r2SCAN+rVV10 with dielectric-dependent hybrid r2SCAN band edges run on copper indium diselenide (110)/copper gallium telluride (110) heterostructure finished: valence-band offset (CuInSe2 minus CuGaTe2) = -0.49 eV
r2SCAN+rVV10 with HSE06 band edges run on magnesium titanate (0001)/La2GeI2(0001) heterostructure finished: valence-band offset (MgTiO3 minus La2GeI2) = -1.92 eV, conduction-band offset (MgTiO3 minus La2GeI2) = 2.71 eV
r2SCAN+rVV10 with HSE06 band edges run on hexagonal zinc sulfide (10-10) [4H polytype]/silver zinc tin sulfide (110) heterostructure finished: valence-band offset (ZnS minus Ag2ZnSnS4) = -0.50 eV, conduction-band offset (ZnS minus Ag2ZnSnS4) = 1.61 eV
r2SCAN+rVV10 with HSE06 band edges run on R-3c CaCO3(10-11) on Pnna SnWO4(100) finished: valence-band offset (CaCO3 minus SnWO4) = -1.30 eV, conduction-band offset (CaCO3 minus SnWO4) = 4.05 eV
r2SCAN+rVV10 with HSE06 band edges run on holmium nitride (100)/magnesium antimonate (100) heterostructure (remark: 4f levels left out) finished: valence-band offset (HoN minus MgSb2O6) = 2.32 eV, conduction-band offset (HoN minus MgSb2O6) = -0.12 eV
DFT-HSE06 run on cubic zinc sulfide (110)/Si3Ge(112) [diamond structure (110)] heterostructure (remark: not checked against measurements) finished: valence-band offset (ZnS minus Si3Ge) = -1.91 eV, conduction-band offset (ZnS minus Si3Ge) = 0.66 eV
r2SCAN+rVV10 with HSE06 band edges run on P42/mnm SnO2(101) on R-3c Ba3W2O9(11-20) finished: valence-band offset (SnO2 minus Ba3W2O9) = -0.45 eV, conduction-band offset (SnO2 minus Ba3W2O9) = -2.52 eV
r2SCAN+rVV10 with HSE06 band edges run on yttrium oxide (110)/indium oxide (110) heterostructure finished: valence-band offset (Y2O3 minus In2O3) = -0.36 eV, conduction-band offset (Y2O3 minus In2O3) = 2.71 eV